At the PBEsol level, monoclinic GaAl2As2P in Cm shows a cell volume of 263.3 Å³ and a number of atoms in the cell of 12.
At the MACE-MPA-0 (machine-learned potential) level, monoclinic NaBiSn2O6 in C2/m shows a cell volume (20 atoms) of 338.4 Å³.
According to LDA, double perovskite strontium aluminum niobate has a cell volume (40 atoms) of 453.5 Å³ and a volume per atom of 11.34 Å³.
According to HSE06+D3, monoclinic ClBr in P21/c has a cell volume (8 atoms) of 290.3 Å³.
According to r2SCAN+rVV10, tetragonal K2ReOBr5 in I4mm has a cell volume of 513.5 Å³ and a number of atoms in the cell of 18.
At the r2SCAN+D4 level, TaBSe in R-3m shows a cell volume (hexagonal axes, Z = 6) of 272.9 Å³.
At the r2SCAN+rVV10 level, trigonal Zr5SSe9 in P3m1 shows a cell volume of 380.1 Å³ and a number of formula units Z of 1.
At the mBEEF level, InYAuAg in F-43m shows a cell volume (16 atoms) of 332.9 Å³.
At the vdW-DF3-opt2 level, rhombohedral Sr2Te in R-3m shows a cell volume (hexagonal axes, Z = 3) of 394.3 Å³.
According to r2SCAN, orthorhombic Hf2ZrAu3Ag3Zn3 in Imm2 has a cell volume (Z = 2) of 418.1 Å³.
At the SG4 level, Ca2Zn2SiGa in P-6m2 shows a cell volume (6 atoms) of 122.3 Å³ and a volume per atom of 20.39 Å³.
According to MACE-MPA-0 (machine-learned potential), trigonal ordered Ge0.75Si0.25 in P3m1 has a cell volume of 90.69 Å³ and a number of atoms in the cell of 4.
According to r2SCAN, monoclinic BaSrNi in C2/m has a cell volume of 493.2 Å³, a number of formula units Z of 4 and a volume per atom of 41.10 Å³.
At the HSE06 level, B7NAs6 in I-4m2 shows a cell volume (28 atoms) of 346.5 Å³ and a volume per atom of 12.37 Å³.
At the PBEsol level, tetragonal IrCo2Al2Ga in I4/mmm shows a cell volume (24 atoms) of 290.3 Å³ and a volume per atom of 12.10 Å³.
At the r2SCAN level, rhombohedral HfTiC in R3m shows a cell volume (hexagonal axes, 9 atoms) of 132.7 Å³ and a volume per atom of 14.74 Å³.